Formula; Symmetry; Functional; Remark; Result
Mo2GaC(0001) contact on ZnSnP2(110); -; r²SCAN+rVV10 with HSE06 band edges; this method failed a lab check: a barrier's change between two metals on one substrate; "electron barrier 0.644 eV; hole barrier 1.07 eV"
amorphous Si75Al16Ge9 oxide; -; r²SCAN+rVV10; a learned potential made the glass; "density 2.440 g/cm³; Young's modulus 67.424 GPa; mean coordination of the cations 4.010; mean bond length 1.652 Å; formation energy -2.857 eV/atom"
Yb2O5C; #63; r2SCAN meta-GGA; -; mean electron mass 21.00 m_e
SnSi3C2Ge2; #115; GFN1-xTB (tight binding); -; volume 16.1 Å³/atom
Y4SiS3; #139; r2SCAN meta-GGA; -; "field gradient Vzz (Si) -0.86 ×10²¹ V/m²; field gradient's asymmetry (Si) 0.00"
AlPd4MgSc2; #123; r2SCAN meta-GGA; -; "shear modulus 39.3 GPa; Young's modulus 107 GPa; Poisson ratio 0.36; density 7.18 g/cm³; hydrostatic bulk modulus 125 GPa; universal anisotropy index 0.68"
SrZrN2(10-14) grown on CaWO4(112); -; r²SCAN+rVV10 with HSE06 band edges; -; "valence offset (film less substrate) 3.87 eV; conduction offset (film less substrate) -0.56 eV"
Sn2ICl3; #12; r²SCAN+rVV10; -; volume 33.2 Å³/atom